Calculated properties

orthorhombic SiZr2N (Immm, #71) by rMS-RPBEl (remark: doubtful: it includes the strain energy of another functional's geometry) => formation energy per atom -0.50 eV atom⁻¹
trigonal KIrO2 (P-3m1, #164) by DFT (r2SCAN) => formation energy per atom -1.01 eV atom⁻¹
Mn2Fe5Pd (P4mm) by MACE-MPA-0 (machine-learned potential) => formation energy per atom 0.05 eV atom⁻¹
orthorhombic NbFeSi (Pnma, #62) by DFT (r2SCAN) => formation energy per atom -0.56 eV atom⁻¹